Calculated properties

At the DFT-r2SCAN level, ScNbO4 (I41/amd) shows a high-frequency dielectric constant of 4.36, a lowest optical phonon frequency of -68 cm^-1 and a max. Gamma-point phonon frequency (incl. LO/TO splitting) of 930 cm^-1.
At the DFT-r2SCAN level, PbSn2Br6 (C2/m, No. 12) shows a high-frequency dielectric constant of 5.42.
At the DFT-r2SCAN level, TaNbO5 (P-1) shows a high-frequency dielectric constant of 5.43.
At the DFT-r2SCAN level, Zr3GeO8 (P-43m) shows a high-frequency dielectric constant of 4.84, a lowest zone-centre optical mode frequency of 146 cm^-1 and a max. Gamma-point phonon frequency (incl. LO/TO splitting) of 773 cm^-1.